Simulation summary

At the r2SCAN meta-GGA level, La2AsO2 [I4/mmm] shows a volume of the conventional unit cell (10 atoms) of 214.3 Å³.